{"compound": "SrTaNO2", "space_group": "Pmc21", "method": "AM05", "conventional cell volume (Z = 2) [Å³]": 131.6}
{"compound": "MgY2ZrN4", "space_group": "I-42m", "method": "r²SCAN", "unit cell volume (Z = 2) [Å³]": 261.0}
{"compound": "Ni₂GeSi", "space_group": "P2₁/m, no. 11", "method": "PET-OMat-S (machine-learned potential)", "unit cell volume [Å³]": 103.2, "number of formula units Z": 2}
{"compound": "CdAs2", "space_group": "P41212", "method": "PET-OMAD-S (machine-learned potential)", "unit cell volume [Å³]": 649.1, "number of formula units Z": 8, "volume per atom [Å³]": 27.05}
{"compound": "AlB2-type CaGa2", "space_group": "P6/mmm", "method": "PBE", "unit cell volume [Å³]": 69.40, "number of formula units Z": 1}
{"compound": "Cs2BiPO4", "space_group": "C2", "method": "PET-OMat-S+D3(BJ) (machine-learned potential)", "cell volume V [Å³]": 361.6, "number of atoms in the cell": 16, "volume per atom [Å³]": 22.60}
{"compound": "1T-HfTe₂", "space_group": "P-3m1, no. 164", "method": "LDA", "unit cell volume (3 atoms) [Å³]": 82.18, "volume per atom [Å³]": 27.39}
{"compound": "LiTeO₃", "space_group": "R3, no. 146", "method": "r2SCAN+rVV10", "cell volume (hexagonal axes) [Å³]": 335.4, "number of atoms in the cell": 30}
{"compound": "orthorhombic Cu₂GeSe₃", "method": "rev-vdW-DF2", "cell volume V [Å³]": 269.7, "number of atoms in the cell": 12}
{"compound": "NbV₃Ni₂", "space_group": "Fmm2, no. 42", "method": "r²SCAN", "unit cell volume [Å³]": 320.4, "number of formula units Z": 4}
{"compound": "CsRbS", "space_group": "P4/nmm", "method": "r2SCAN+rVV10", "unit cell volume [Å³]": 224.0, "number of formula units Z": 2}
{"compound": "NaBi₂H₂I", "space_group": "P-3m1, no. 164", "method": "LDA", "unit-cell volume (6 atoms) [Å³]": 157.0}